Crystal	Space group	Functional	E_mix (ref. Ga7N3As4 and Ga7N3Sb4, both R3) [meV per atom]
Ga7N3SbAs3	R3, No. 146	PBEsol	14.56